Compound, Symmetry, Case, Functional, Calculated band-gap energy [eV], experimental value
orthorhombic CaMgTe₂, Pmmn, -, HSE06, 2.24, -
Y2ScGa2, C2/m, -, r2SCAN, 0.00, -
triclinic C₁₁H₁₁NOS₂, P1̄, -, HSE06, 3.03, -
tetragonal Ti₈Mo₂CoNi, I4/mmm, -, HSE06, 0.00, -
HgO, P3221, -, M08-SO, 5.33, HgO (Pnma): band gap 2.19 eV (photoconductivity)
V2MnAl, P42/mmc, on the lattice of V2MoAl, r2SCAN, 0.00, -
monoclinic SiSSe, C2/m, at 4 GPa, r2SCAN+D3(BJ), 2.01, -
tetragonal PbB₂Se₄, I422, -, r2SCAN, 2.18, -
cubic TiPdPb, F4̄3m, -, r2SCAN0, 1.34, -
monoclinic Ag₄SiGeS₆, Cm, at 6 GPa, HSE06, 2.08, -
monoclinic Ba₂SnTe₂Se₂, P2₁/m, -, HSE06, 1.43, -
tetragonal CaSc₂HfO₆, P4/mmm, -, r2SCAN, 2.02, -